DFT results

HISS predicts that HfTi2Fe2OsAl6 [Cm] has a V/N of 14 Å3/atom.

r²SCAN predicts that La2ZnIn intermetallic [Fm-3m] has a V/N of 29 Å3/atom.

r²SCAN predicts that V3Cr3C [Fd-3m] has a V/N of 11 Å3/atom.

r²SCAN gives DyFeC2 (dysprosium iron carbide) [Amm2] a V/N of 12 Å3/atom.

PET-OMAD-S+D3(BJ) (machine-learned potential) gives ZnCdSe2 [P-4m2] a V/N of 24 Å3/atom.

r²SCAN+rVV10 predicts that CsLaZnSe3 [Cmcm] has a V/N of 32 Å3/atom.

r²SCAN predicts that WIr12In3B2 (tungsten iridium indium boride) [P-4m2] has a V/N of 14 Å3/atom.

r²SCAN gives SrPd2As (strontium palladium arsenide) [Pnma] a V/N of 20 Å3/atom.